According to r2SCAN and HSE06, tetragonal Ca$_3$Cu$_2$O$_4$Cl$_2$ [I4/mmm] has a position of the strongest infrared absorption band of 615 cm⁻¹, an I$_{IR}$ of the strongest band of 2164 km/mol, a total integrated IR intensity of 5562 km/mol and an ω$_{LO}$,max of 690 cm⁻¹. At the DFT-r2SCAN level, a Ba dopant on a Sr site in orthorhombic SrY$_2$O$_4$ [Cmcm] (1 of 4 replaced) shows a unit cell dimension a of 3.382 Å, a b-axis lattice constant of 11.19 Å, a cell length c of 11.18 Å, an average of the 6 shortest interatomic distances from the doping site of 2.684 Å and a volumetric strain based on volume per atom of 1.657 %.